DFT results

formula  symmetry  theory  result
Y6BS5  C2/m  DFT-r2SCAN  formation energy relative to the convex hull 0.0 meV per atom; atomisation energy per atom 5.86 eV per atom; DOS(E_F) 0.32 per eV per atom; bare linear specific-heat coefficient γ_b 9.1 mJ/(mol K²); ρ 4.63 g/cm^3
InPd2Sc3  P4/mmm  DFT-r2SCAN  formation energy relative to the convex hull 20 meV per atom; atomisation energy per atom 4.57 eV per atom; DOS(E_F) 0.59 per eV per atom; bare linear specific-heat coefficient γ_b 8.34 mJ/(mol K²); ρ 6.59 g/cm^3
SnPt2MgBa  I-4m2  DFT-r2SCAN  formation energy relative to the convex hull 95 meV per atom; atomisation energy per atom 4.52 eV per atom; DOS(E_F) 0.50 per eV per atom; bare linear specific-heat coefficient γ_b 5.85 mJ/(mol K²); ρ 9.52 g/cm^3; E_form (SOC) -0.815 eV per atom
Ir5FeNb2  Amm2  DFT-r2SCAN  formation energy relative to the convex hull 38 meV per atom; atomisation energy per atom 7.19 eV per atom; DOS(E_F) 0.59 per eV per atom; bare linear specific-heat coefficient γ_b 11.12 mJ/(mol K²); ρ 17.04 g/cm^3; E_form (SOC) -0.547 eV per atom
PaMn2Pb3O9  P-3m1  r²SCAN+U  formation energy relative to the convex hull 77 meV per atom; DOS(E_F) 0.07 per eV per atom; bare linear specific-heat coefficient γ_b 2.4 mJ/(mol K²); ρ 9.14 g/cm^3; E_form (SOC) -2.059 eV per atom
Sn3AlZn4Ba2  P-4m2  DFT-r2SCAN  formation energy relative to the convex hull 13 meV per atom; atomisation energy per atom 2.76 eV per atom; DOS(E_F) 0.27 per eV per atom; bare linear specific-heat coefficient γ_b 6.3 mJ/(mol K²); ρ 6.19 g/cm^3; E_form (SOC) -0.427 eV per atom
Sn3ZrSc5  P63/mcm  DFT-r2SCAN  formation energy relative to the convex hull 48 meV per atom; atomisation energy per atom 4.58 eV per atom; DOS(E_F) 0.63 per eV per atom; bare linear specific-heat coefficient γ_b 13.32 mJ/(mol K²); ρ 5.53 g/cm^3; E_form (SOC) -0.621 eV per atom
AgRuZr2  P4/mmm  DFT-r2SCAN  formation energy relative to the convex hull 100 meV per atom; atomisation energy per atom 5.46 eV per atom; DOS(E_F) 0.85 per eV per atom; bare linear specific-heat coefficient γ_b 8.00 mJ/(mol K²); ρ 8.65 g/cm^3
Bi2GaMg4  P1  DFT-r2SCAN  formation energy relative to the convex hull 144 meV per atom; atomisation energy per atom 2.17 eV per atom; DOS(E_F) 0.16 per eV per atom; bare linear specific-heat coefficient γ_b 2.59 mJ/(mol K²); ρ 5.63 g/cm^3; E_form (SOC) -0.123 eV per atom
Pt4Sr3Sb4  Immm  r²SCAN+rVV10  formation energy relative to the convex hull 67 meV per atom; atomisation energy per atom 4.67 eV per atom; DOS(E_F) 0.28 per eV per atom; bare linear specific-heat coefficient γ_b 7.4 mJ/(mol K²); ρ 9.08 g/cm^3; E_form (SOC) -0.865 eV per atom
MgPtAu6  I4/mmm  DFT-r2SCAN  formation energy relative to the convex hull 18 meV per atom; atomisation energy per atom 3.73 eV per atom; DOS(E_F) 0.29 per eV per atom; bare linear specific-heat coefficient γ_b 5.52 mJ/(mol K²); ρ 17.03 g/cm^3; E_form (SOC) -0.239 eV per atom
InIrCa  P-62m  DFT-r2SCAN  formation energy relative to the convex hull 64 meV per atom; atomisation energy per atom 4.37 eV per atom; DOS(E_F) 0.38 per eV per atom; bare linear specific-heat coefficient γ_b 2.70 mJ/(mol K²); ρ 8.92 g/cm^3; E_form (SOC) -0.479 eV per atom
Sc20O19  I4/m  DFT-r2SCAN  formation energy relative to the convex hull 86 meV per atom; atomisation energy per atom 6.50 eV per atom; DOS(E_F) 0.41 per eV per atom; bare linear specific-heat coefficient γ_b 37.8 mJ/(mol K²); ρ 4.53 g/cm^3
NiMn2Si  I-4m2  DFT-r2SCAN  formation energy relative to the convex hull 117 meV per atom; atomisation energy per atom 4.25 eV per atom; DOS(E_F) 0.47 per eV per atom; bare linear specific-heat coefficient γ_b 4.48 mJ/(mol K²); ρ 6.77 g/cm^3
In3ZnCa3  C2/m  DFT-r2SCAN  formation energy relative to the convex hull 39 meV per atom; atomisation energy per atom 2.63 eV per atom; DOS(E_F) 0.53 per eV per atom; bare linear specific-heat coefficient γ_b 8.75 mJ/(mol K²); ρ 4.49 g/cm^3
Au3GeSb2  I4/mmm  DFT-r2SCAN  formation energy relative to the convex hull 92 meV per atom; atomisation energy per atom 3.15 eV per atom; DOS(E_F) 0.44 per eV per atom; bare linear specific-heat coefficient γ_b 6.24 mJ/(mol K²); ρ 11.31 g/cm^3; E_form (SOC) 0.053 eV per atom